Simulation summary

We ran r2SCAN+rVV10 on YRh2Zn3 [P6/mmm] and found that its unit cell volume is 97.80 Å³ and its number of formula units Z is 1.